Na4PbO4 (#2)
functional: r²SCAN
bulk modulus B: 50 GPa

dimorphite (As4S3) (Pnma)
functional: SCAN
bulk modulus B: 7 GPa
experimental value: bulk modulus 17 GPa (dimorphite, static compression)

Pt2IrTeSe5 (#10)
functional: r²SCAN
bulk modulus B: 54 GPa

La4Au3Al (#25)
functional: r²SCAN
bulk modulus B: 62 GPa

MoGaF6 (Fm-3m)
functional: MACE-MPA-0 (machine-learned potential)
bulk modulus B: 99 GPa

Mg6Sn2Si (#71)
functional: r²SCAN
bulk modulus B: 50 GPa

Ca2PdAu3 (Pmm2)
functional: r²SCAN
bulk modulus B: 66 GPa

Ba4Ta2O9 (#176)
functional: r²SCAN
bulk modulus B: 82 GPa

ScHTe (#187)
functional: r²SCAN
bulk modulus B: 80 GPa

BaYGa3O7 (#35)
functional: r²SCAN
bulk modulus B: 103 GPa

PdRh3Te6 (#146)
functional: r²SCAN
bulk modulus B: 98 GPa

Y5Cu2Te (#140)
functional: r²SCAN
bulk modulus B: 60 GPa